DFT results

| formula | symmetry | functional | E_form [eV atom⁻¹] |
|---|---|---|---|
| V3Rh4Ga | P21 | r2SCAN | -0.50 |